Calculated properties

r2SCAN+U gives FeBa2Ge2O7 (P-42_1m) a conventional cell volume (Z = 2) of 398.4 Å³.